DFT results

formula	space group	system	functional	remark	result
GaZn2CuTe4	I-4	temperature: 300	r2SCAN meta-GGA	-	r2SCAN-BTE phonon thermal conductivity at 300 K, maximised over all directions 12.51 W m⁻¹ K⁻¹; isotopically pure average lattice thermal conductivity at 300 K (r2SCAN, BTE) 12.37 W m⁻¹ K⁻¹; τ_4ph⁻¹/τ_tot⁻¹ for heat-carrying modes (r2SCAN-BTE, T = 300 K) 15.7 %; phonon MFP at 50% of cumulative κL at 300 K from the Boltzmann transport equation with r2SCAN 179.8 nm; lattice contribution to the thermal conductivity along a at 300 K (Boltzmann transport, r2SCAN functional) 12.51 W m⁻¹ K⁻¹; r2SCAN lattice thermal conductivity κL in the b direction at 300 K from the phonon Boltzmann equation 12.51 W m⁻¹ K⁻¹
AlGeP	P3m1	temperature: 300	r2SCAN meta-GGA	-	r2SCAN-BTE phonon thermal conductivity at 300 K, maximised over all directions 54.05 W m⁻¹ K⁻¹; isotopically pure average lattice thermal conductivity at 300 K (r2SCAN, BTE) 49.71 W m⁻¹ K⁻¹; τ_4ph⁻¹/τ_tot⁻¹ for heat-carrying modes (r2SCAN-BTE, T = 300 K) 6.6 %; phonon MFP at 50% of cumulative κL at 300 K from the Boltzmann transport equation with r2SCAN 163.9 nm; lattice contribution to the thermal conductivity along a at 300 K (Boltzmann transport, r2SCAN functional) 54.05 W m⁻¹ K⁻¹; r2SCAN lattice thermal conductivity κL in the b direction at 300 K from the phonon Boltzmann equation 54.05 W m⁻¹ K⁻¹
Er2Te4O11	C2/c	-	r2SCAN meta-GGA	-	r2SCAN-BTE phonon thermal conductivity at 300 K, maximised over all directions 3.58 W m⁻¹ K⁻¹
Ga2ZnGeN4	Pmn2_1	temperature: 300	r2SCAN meta-GGA	-	r2SCAN-BTE phonon thermal conductivity at 300 K, maximised over all directions 95.20 W m⁻¹ K⁻¹; isotopically pure average lattice thermal conductivity at 300 K (r2SCAN, BTE) 99.44 W m⁻¹ K⁻¹; τ_4ph⁻¹/τ_tot⁻¹ for heat-carrying modes (r2SCAN-BTE, T = 300 K) 3.5 %; phonon MFP at 50% of cumulative κL at 300 K from the Boltzmann transport equation with r2SCAN 580.9 nm; lattice contribution to the thermal conductivity along a at 300 K (Boltzmann transport, r2SCAN functional) 89.01 W m⁻¹ K⁻¹; r2SCAN lattice thermal conductivity κL in the b direction at 300 K from the phonon Boltzmann equation 88.91 W m⁻¹ K⁻¹
kesterite ZnAg2SiSe4	-	-	r2SCAN meta-GGA	-	r2SCAN-BTE phonon thermal conductivity at 300 K, maximised over all directions 0.60 W m⁻¹ K⁻¹
IrP2	P2_1/c	-	r2SCAN meta-GGA	-	r2SCAN-BTE phonon thermal conductivity at 300 K, maximised over all directions 56.25 W m⁻¹ K⁻¹; increase in κL from natural abundance to isotopically pure at 300 K in r2SCAN 0.7 %
Zn3Tl2Te4	C2/c	temperature: 300	r2SCAN meta-GGA	-	r2SCAN-BTE phonon thermal conductivity at 300 K, maximised over all directions 0.55 W m⁻¹ K⁻¹; isotopically pure average lattice thermal conductivity at 300 K (r2SCAN, BTE) 0.50 W m⁻¹ K⁻¹; τ_4ph⁻¹/τ_tot⁻¹ for heat-carrying modes (r2SCAN-BTE, T = 300 K) 22.4 %; phonon MFP at 50% of cumulative κL at 300 K from the Boltzmann transport equation with r2SCAN 24.2 nm; lattice contribution to the thermal conductivity along a at 300 K (Boltzmann transport, r2SCAN functional) 0.48 W m⁻¹ K⁻¹; r2SCAN lattice thermal conductivity κL in the b direction at 300 K from the phonon Boltzmann equation 0.47 W m⁻¹ K⁻¹
LiAgCdSnSe2S2	C2	temperature: 300	r2SCAN meta-GGA	-	r2SCAN-BTE phonon thermal conductivity at 300 K, maximised over all directions 1.91 W m⁻¹ K⁻¹; isotopically pure average lattice thermal conductivity at 300 K (r2SCAN, BTE) 1.71 W m⁻¹ K⁻¹; four-phonon contribution to the total scattering rate of heat-carrying phonons at 300 K (r2SCAN) 23 %; phonon MFP at 50% of cumulative κL at 300 K from the Boltzmann transport equation with r2SCAN 63.0 nm; lattice contribution to the thermal conductivity along a at 300 K (Boltzmann transport, r2SCAN functional) 1.62 W m⁻¹ K⁻¹; r2SCAN lattice thermal conductivity κL in the b direction at 300 K from the phonon Boltzmann equation 1.63 W m⁻¹ K⁻¹
Li2ZnGeSe4	Pc	-	r2SCAN meta-GGA	-	r2SCAN-BTE phonon thermal conductivity at 300 K, maximised over all directions 4.70 W m⁻¹ K⁻¹
Nb2Te9	P-1	-	r²SCAN+rVV10	-	r2SCAN-BTE phonon thermal conductivity at 300 K, maximised over all directions 1.58 W m⁻¹ K⁻¹
PdTeICl	P-1	-	r²SCAN+rVV10	-	r2SCAN-BTE phonon thermal conductivity at 300 K, maximised over all directions 3.20 W m⁻¹ K⁻¹
AuSbSe	Pca2_1	temperature: 300	r²SCAN+rVV10	-	r2SCAN-BTE phonon thermal conductivity at 300 K, maximised over all directions 5.18 W m⁻¹ K⁻¹; isotopically pure average lattice thermal conductivity at 300 K (r2SCAN, BTE) 3.30 W m⁻¹ K⁻¹; τ_4ph⁻¹/τ_tot⁻¹ for heat-carrying modes (r2SCAN-BTE, T = 300 K) 14.0 %; phonon MFP at 50% of cumulative κL at 300 K from the Boltzmann transport equation with r2SCAN 39.7 nm; lattice contribution to the thermal conductivity along a at 300 K (Boltzmann transport, r2SCAN functional) 0.56 W m⁻¹ K⁻¹; r2SCAN lattice thermal conductivity κL in the b direction at 300 K from the phonon Boltzmann equation 5.18 W m⁻¹ K⁻¹
CsTe2O6	R-3m	-	r2SCAN meta-GGA	-	r2SCAN-BTE phonon thermal conductivity at 300 K, maximised over all directions 2.60 W m⁻¹ K⁻¹
paraelectric Sn2P2S6	-	-	r²SCAN+rVV10	-	r2SCAN-BTE phonon thermal conductivity at 300 K, maximised over all directions 0.60 W m⁻¹ K⁻¹
Mg2Ge3O8	P6_3mc	temperature: 300	r2SCAN meta-GGA	-	r2SCAN-BTE phonon thermal conductivity at 300 K, maximised over all directions 15.47 W m⁻¹ K⁻¹; isotopically pure average lattice thermal conductivity at 300 K (r2SCAN, BTE) 13.77 W m⁻¹ K⁻¹; τ_4ph⁻¹/τ_tot⁻¹ for heat-carrying modes (r2SCAN-BTE, T = 300 K) 2.0 %; phonon MFP at 50% of cumulative κL at 300 K from the Boltzmann transport equation with r2SCAN 61.5 nm; lattice contribution to the thermal conductivity along a at 300 K (Boltzmann transport, r2SCAN functional) 15.47 W m⁻¹ K⁻¹; r2SCAN lattice thermal conductivity κL in the b direction at 300 K from the phonon Boltzmann equation 15.47 W m⁻¹ K⁻¹
WO3	Aem2	temperature: 300	r2SCAN meta-GGA	-	r2SCAN-BTE phonon thermal conductivity at 300 K, maximised over all directions 7.48 W m⁻¹ K⁻¹; isotopically pure average lattice thermal conductivity at 300 K (r2SCAN, BTE) 4.79 W m⁻¹ K⁻¹; τ_4ph⁻¹/τ_tot⁻¹ for heat-carrying modes (r2SCAN-BTE, T = 300 K) 9.3 %; phonon MFP at 50% of cumulative κL at 300 K from the Boltzmann transport equation with r2SCAN 13.9 nm; lattice contribution to the thermal conductivity along a at 300 K (Boltzmann transport, r2SCAN functional) 3.23 W m⁻¹ K⁻¹; r2SCAN lattice thermal conductivity κL in the b direction at 300 K from the phonon Boltzmann equation 7.48 W m⁻¹ K⁻¹
HfBa6O8	Fm-3m	temperature: 300	r2SCAN meta-GGA	-	r2SCAN-BTE phonon thermal conductivity at 300 K, maximised over all directions 1.84 W m⁻¹ K⁻¹; isotopically pure average lattice thermal conductivity at 300 K (r2SCAN, BTE) 1.84 W m⁻¹ K⁻¹; τ_4ph⁻¹/τ_tot⁻¹ for heat-carrying modes (r2SCAN-BTE, T = 300 K) 11.9 %; phonon MFP at 50% of cumulative κL at 300 K from the Boltzmann transport equation with r2SCAN 6.5 nm; lattice contribution to the thermal conductivity along a at 300 K (Boltzmann transport, r2SCAN functional) 1.84 W m⁻¹ K⁻¹; r2SCAN lattice thermal conductivity κL in the b direction at 300 K from the phonon Boltzmann equation 1.84 W m⁻¹ K⁻¹
Sn2Cd2SbP3	C2	-	r2SCAN meta-GGA	-	r2SCAN-BTE phonon thermal conductivity at 300 K, maximised over all directions 9.80 W m⁻¹ K⁻¹
AlIn3O6	R-3	-	r2SCAN meta-GGA	-	r2SCAN-BTE phonon thermal conductivity at 300 K, maximised over all directions 13.62 W m⁻¹ K⁻¹
AlSiCN	Pmn2_1	temperature: 300	r2SCAN meta-GGA	-	r2SCAN-BTE phonon thermal conductivity at 300 K, maximised over all directions 294.06 W m⁻¹ K⁻¹; isotopically pure average lattice thermal conductivity at 300 K (r2SCAN, BTE) 262.03 W m⁻¹ K⁻¹; τ_4ph⁻¹/τ_tot⁻¹ for heat-carrying modes (r2SCAN-BTE, T = 300 K) 1.6 %; phonon MFP at 50% of cumulative κL at 300 K from the Boltzmann transport equation with r2SCAN 442.6 nm; lattice contribution to the thermal conductivity along a at 300 K (Boltzmann transport, r2SCAN functional) 294.06 W m⁻¹ K⁻¹; r2SCAN lattice thermal conductivity κL in the b direction at 300 K from the phonon Boltzmann equation 237.53 W m⁻¹ K⁻¹
GaHg2CuSe4	I-42m	temperature: 300	r2SCAN meta-GGA	without scattering by electrons	r2SCAN-BTE phonon thermal conductivity at 300 K, maximised over all directions 1.28 W m⁻¹ K⁻¹; isotopically pure average lattice thermal conductivity at 300 K (r2SCAN, BTE) 1.10 W m⁻¹ K⁻¹; lattice contribution to the thermal conductivity along a at 300 K (Boltzmann transport, r2SCAN functional) 1.28 W m⁻¹ K⁻¹; r2SCAN lattice thermal conductivity κL in the b direction at 300 K from the phonon Boltzmann equation 1.28 W m⁻¹ K⁻¹; κL along c at 300 K (r2SCAN-BTE) 0.72 W m⁻¹ K⁻¹
PdHf4C3	P6_3/mmc	temperature: 300	r2SCAN meta-GGA	without scattering by electrons; metallic, and in good metals electrons carry most of the heat; the lattice part leaves out scattering by electrons, so may be too high	r2SCAN-BTE phonon thermal conductivity at 300 K, maximised over all directions 8.88 W m⁻¹ K⁻¹; isotopically pure average lattice thermal conductivity at 300 K (r2SCAN, BTE) 7.29 W m⁻¹ K⁻¹; lattice contribution to the thermal conductivity along a at 300 K (Boltzmann transport, r2SCAN functional) 8.88 W m⁻¹ K⁻¹; r2SCAN lattice thermal conductivity κL in the b direction at 300 K from the phonon Boltzmann equation 8.88 W m⁻¹ K⁻¹; κL along c at 300 K (r2SCAN-BTE) 3.34 W m⁻¹ K⁻¹
kyanite-type Al2GeO5	P-1	temperature: 300	r2SCAN meta-GGA	-	r2SCAN-BTE phonon thermal conductivity at 300 K, maximised over all directions 24.21 W m⁻¹ K⁻¹; isotopically pure average lattice thermal conductivity at 300 K (r2SCAN, BTE) 21.87 W m⁻¹ K⁻¹; τ_4ph⁻¹/τ_tot⁻¹ for heat-carrying modes (r2SCAN-BTE, T = 300 K) 1.7 %; phonon MFP at 50% of cumulative κL at 300 K from the Boltzmann transport equation with r2SCAN 124.4 nm; lattice contribution to the thermal conductivity along a at 300 K (Boltzmann transport, r2SCAN functional) 19.34 W m⁻¹ K⁻¹; r2SCAN lattice thermal conductivity κL in the b direction at 300 K from the phonon Boltzmann equation 22.56 W m⁻¹ K⁻¹
W2SiS6	Aem2	temperature: 300	r²SCAN+rVV10	-	r2SCAN-BTE phonon thermal conductivity at 300 K, maximised over all directions 26.24 W m⁻¹ K⁻¹; isotopically pure average lattice thermal conductivity at 300 K (r2SCAN, BTE) 15.93 W m⁻¹ K⁻¹; τ_4ph⁻¹/τ_tot⁻¹ for heat-carrying modes (r2SCAN-BTE, T = 300 K) 15.3 %; phonon MFP at 50% of cumulative κL at 300 K from the Boltzmann transport equation with r2SCAN 52.5 nm
TlGaO2	Ima2	-	r2SCAN meta-GGA	-	r2SCAN-BTE phonon thermal conductivity at 300 K, maximised over all directions 1.71 W m⁻¹ K⁻¹
BeGa2GeN4	Pc	-	r²SCAN+rVV10	-	r2SCAN-BTE phonon thermal conductivity at 300 K, maximised over all directions 74.77 W m⁻¹ K⁻¹; ΔκL/κL from natural to isotopically pure composition (r2SCAN+vdW, 300 K) 11.7 %
In4AsP3	Amm2	-	r2SCAN meta-GGA	-	r2SCAN-BTE phonon thermal conductivity at 300 K, maximised over all directions 37.80 W m⁻¹ K⁻¹
SnCs2GeTe4	P2_1/c	-	r²SCAN+rVV10	-	r2SCAN-BTE phonon thermal conductivity at 300 K, maximised over all directions 0.24 W m⁻¹ K⁻¹
Pb2UO10P2	P-1	-	r2SCAN meta-GGA	-	r2SCAN-BTE phonon thermal conductivity at 300 K, maximised over all directions 1.28 W m⁻¹ K⁻¹
Ga2Ag2Se3S	C2	-	r2SCAN meta-GGA	-	r2SCAN-BTE phonon thermal conductivity at 300 K, maximised over all directions 0.64 W m⁻¹ K⁻¹
cubic ScN	-	-	r2SCAN meta-GGA	-	r2SCAN-BTE phonon thermal conductivity at 300 K, maximised over all directions 39.38 W m⁻¹ K⁻¹; increase in κL from natural abundance to isotopically pure at 300 K in r2SCAN 0.04 %
Ga4NaK3O8	P2_1	-	r2SCAN meta-GGA	-	r2SCAN-BTE phonon thermal conductivity at 300 K, maximised over all directions 2.09 W m⁻¹ K⁻¹